Computed values

## hexagonal Rb₃TcF₈ (space group #186)
r²SCAN shifted to the HSE06 gap results
onset of direct absorption at 1 per μm: 4.01 eV
calculated onset above band gap: 0.09 eV
onset of direct absorption at 10 per μm: 6.41 eV
direct absorption at 589 nm: 0.00 per μm
efficiency of an ideal solar cell 0.5 μm thick by direct absorption: 0.0 %

## triclinic C₂₄H₃₂N₁₀NiO₁₀ (space group #2)
r²SCAN+rVV10 shifted to the HSE06 gap results
onset of direct absorption at 1 per μm: 3.48 eV
calculated onset above band gap: 0.03 eV
onset of direct absorption at 10 per μm: 4.27 eV
direct absorption at 589 nm: 0.00 per μm
efficiency of an ideal solar cell 0.5 μm thick by direct absorption: 1.1 %

## monoclinic SrLaTcN₄ (space group #11)
r²SCAN shifted to the HSE06 gap results
onset of direct absorption at 1 per μm: 3.01 eV
calculated onset above band gap: 0.16 eV
onset of direct absorption at 10 per μm: 3.40 eV
direct absorption at 589 nm: 0.00 per μm
efficiency of an ideal solar cell 0.5 μm thick by direct absorption: 4.6 %

## monoclinic RbPb₂MoF₈ (space group #10)
r²SCAN+U shifted to the HSE06 gap results
onset of direct absorption at 1 per μm: 3.89 eV
calculated onset above band gap: 0.46 eV
onset of direct absorption at 10 per μm: 5.46 eV
direct absorption at 589 nm: 0.00 per μm
efficiency of an ideal solar cell 0.5 μm thick by direct absorption: 0.3 %

## BaCaBe2(BO3)2F2 (space group P-3c1)
r²SCAN shifted to the HSE06 gap results
onset of direct absorption at 1 per μm: 8.19 eV
calculated onset above band gap: 0.33 eV
onset of direct absorption at 10 per μm: 8.60 eV
direct absorption at 589 nm: 0.00 per μm
efficiency of an ideal solar cell 0.5 μm thick by direct absorption: 0.0 %

## monoclinic AsSF (space group #11)
r²SCAN+rVV10 shifted to the HSE06 gap results
onset of direct absorption at 1 per μm: 3.59 eV
calculated onset above band gap: 0.15 eV
onset of direct absorption at 10 per μm: 4.21 eV
direct absorption at 589 nm: 0.00 per μm
efficiency of an ideal solar cell 0.5 μm thick by direct absorption: 0.9 %

## tetragonal BaCuCmO₂(BO₃) (space group #100)
r²SCAN shifted to the HSE06 gap results
onset of direct absorption at 1 per μm: 3.55 eV
calculated onset above band gap: 0.74 eV
onset of direct absorption at 10 per μm: 3.61 eV
direct absorption at 589 nm: 0.00 per μm
efficiency of an ideal solar cell 0.5 μm thick by direct absorption: 0.9 %

## C5H9NO3S (space group P-1)
r²SCAN+rVV10 shifted to the HSE06 gap results
onset of direct absorption at 1 per μm: 3.88 eV
calculated onset above band gap: 0.12 eV
onset of direct absorption at 10 per μm: 3.89 eV
direct absorption at 589 nm: 0.00 per μm
efficiency of an ideal solar cell 0.5 μm thick by direct absorption: 0.1 %

## hexagonal elpasolite Cs₂NaCrF₆
r²SCAN+U shifted to the HSE06 gap results
onset of direct absorption at 1 per μm: 8.32 eV
calculated onset above band gap: 2.45 eV
onset of direct absorption at 10 per μm: 8.54 eV
direct absorption at 589 nm: 0.00 per μm
efficiency of an ideal solar cell 0.5 μm thick by direct absorption: 0.0 %

## monoclinic Ag₂ZrF₆ (space group #14)
r²SCAN shifted to the HSE06 gap results
onset of direct absorption at 1 per μm: 5.29 eV
calculated onset above band gap: 0.80 eV
onset of direct absorption at 10 per μm: 6.54 eV
direct absorption at 589 nm: 0.00 per μm
efficiency of an ideal solar cell 0.5 μm thick by direct absorption: 0.0 %

## KNaTl2I4 (space group P2/m)
r²SCAN+rVV10 shifted to the HSE06 gap results
onset of direct absorption at 1 per μm: 3.86 eV
calculated onset above band gap: 0.35 eV
onset of direct absorption at 10 per μm: 4.47 eV
direct absorption at 589 nm: 0.00 per μm
efficiency of an ideal solar cell 0.5 μm thick by direct absorption: 0.5 %

## triclinic C₁₄H₁₅N₃OS₂ (space group #2)
r²SCAN+rVV10 shifted to the HSE06 gap results
onset of direct absorption at 1 per μm: 4.05 eV
calculated onset above band gap: 0.30 eV
onset of direct absorption at 10 per μm: 4.34 eV
direct absorption at 589 nm: 0.00 per μm
efficiency of an ideal solar cell 0.5 μm thick by direct absorption: 0.1 %

## Mg3MnTe4 (space group P-4m2)
r²SCAN+rVV10 shifted to the HSE06 gap results
onset of direct absorption at 1 per μm: 3.41 eV
calculated onset above band gap: 0.07 eV
onset of direct absorption at 10 per μm: 3.70 eV
direct absorption at 589 nm: 0.00 per μm
efficiency of an ideal solar cell 0.5 μm thick by direct absorption: 1.6 %

## tetragonal PmSmO₂Cl₂ (space group #99)
r²SCAN shifted to the HSE06 gap results
remark: 4f levels left out
onset of direct absorption at 1 per μm: 6.75 eV
calculated onset above band gap: 0.59 eV
onset of direct absorption at 10 per μm: 7.00 eV
direct absorption at 589 nm: 0.00 per μm
efficiency of an ideal solar cell 0.5 μm thick by direct absorption: 0.0 %

## orthorhombic (SOF₃)(AsF₆) (space group #62)
r²SCAN+rVV10 shifted to the HSE06 gap results
onset of direct absorption at 1 per μm: 8.02 eV
calculated onset above band gap: 0.69 eV
onset of direct absorption at 10 per μm: 9.75 eV
direct absorption at 589 nm: 0.00 per μm
efficiency of an ideal solar cell 0.5 μm thick by direct absorption: 0.0 %

## Li4CrF6 (space group P21/c)
r²SCAN+U shifted to the HSE06 gap results
onset of direct absorption at 1 per μm: 6.46 eV
calculated onset above band gap: 1.91 eV
onset of direct absorption at 10 per μm: 9.33 eV
direct absorption at 589 nm: 0.00 per μm
efficiency of an ideal solar cell 0.5 μm thick by direct absorption: 0.0 %